{"compound": "orthorhombic LiSrAs", "space_group": "Pnma, #62", "system": "electrons as charge carriers", "method": "r²SCAN with spin–orbit coupling", "(S²σ/τ)_max at room temperature subject to abs(S) ≥ 100 μV/K [×10¹⁰ W/(m K² s)]": 9.9}